Simulation summary

When ScZnRbSe₃ (Cmcm) is calculated with DFT-r2SCAN, the unit cell volume (24 atoms) is 643.0 Å³. We ran DFT-r2SCAN on In₂GeO₂ (P4̄2₁m) and found that its unit cell volume is 1350 Å³ and its number of formula units Z is 14. When SnGe₃ (Imm2) is calculated with GFN1-xTB (tight binding), the unit cell volume is 418.0 Å³, the number of formula units Z is 4 and the volume per atom is 26.12 Å³. When Zn₉Y₃Ge₂ (Immm) is calculated with DFT-r2SCAN, the unit cell volume (28 atoms) is 497.6 Å³. When BiNa₂OF₅ (I4mm) is calculated with SevenNet-0 (machine-learned potential), the unit cell volume (18 atoms) is 327.9 Å³. When AlCu₅Ni₆ (Immm) is calculated with EAM (force field), the unit cell volume is 278.3 Å³ and the number of atoms in the cell is 24. We ran DFT-r2SCAN on AuIrTi₂ (P4/mmm) and found that its unit cell volume is 63.56 Å³, its number of atoms in the cell is 4 and its volume per atom is 15.89 Å³. We ran DFT-r2SCAN on TaVC2 (Pmmn) and found that its unit cell volume (8 atoms) is 81.27 Å³. We ran PET-MAD-S 1.6 (machine-learned potential) on Ge₂ZrSnO₆ (R3m) and found that its unit cell volume (hexagonal axes, 30 atoms) is 421.3 Å³ and its volume per atom is 14.04 Å³. When beta-titanium is calculated with DFT-PBEsol, the unit cell volume (2 atoms) is 33.07 Å³. We ran r2SCAN+rVV10 on C4H6N2O6 (P-1) and found that its unit cell volume is 310.7 Å³ and its number of formula units Z is 2. We ran r2SCAN+rVV10 on In2SiS2Se (P-1) and found that its unit cell volume is 309.8 Å³ and its number of atoms in the cell is 12. We ran CHGNet 0.3.0 (machine-learned potential) on SnHfO₄ (P4/mmm) and found that its unit cell volume (Z = 1) is 66.71 Å³ and its volume per atom is 11.12 Å³. We ran MACE-MPA-0 (machine-learned potential) on AlScHf (P6₃/mmc) and found that its unit cell volume is 122.3 Å³ and its number of atoms in the cell is 6. When BaAu2Sb2 (P4/nmm) is calculated with r2SCAN+rVV10, the unit cell volume is 263.8 Å³ and the number of atoms in the cell is 10. We ran r2SCAN+rVV10 on PdTaY₂S₆ (R3̄m) and found that its unit cell volume (hexagonal axes) is 650.1 Å³ and its number of atoms in the cell is 30. We ran DFT-PBEsol on hexagonal lithium antimonide (P6₃/mmc) and found that its unit cell volume is 154.2 Å³ and its number of formula units Z is 2. When ScHfNiRu (F-43m) is calculated with DFT-r2SCAN, the unit cell volume (16 atoms) is 259.0 Å³. We ran r2SCAN+U on Ba2CrF6 (P21/c) and found that its unit cell volume (18 atoms) is 315.0 Å³ and its volume per atom is 17.50 Å³. When CaTiO3 (Amm2) is calculated with RPBE, the unit cell volume is 123.0 Å³, the number of formula units Z is 2 and the volume per atom is 12.30 Å³. We ran r2SCAN+rVV10 on ZnIrMg₂ (Fm3̄m) and found that its unit cell volume (Z = 4) is 245.9 Å³ and its volume per atom is 15.37 Å³. When Sn5C3 (P-43m) is calculated with DFT-r2SCAN, the unit cell volume (8 atoms) is 162.4 Å³ and the volume per atom is 20.30 Å³. When AlPtNiTi (F4̄3m) is calculated with r2SCAN-L, the unit cell volume is 224.6 Å³, the number of atoms in the cell is 16 and the volume per atom is 14.04 Å³. When NiAs-type CuSn is calculated with DFT-r2SCAN, the unit cell volume (4 atoms) is 74.35 Å³.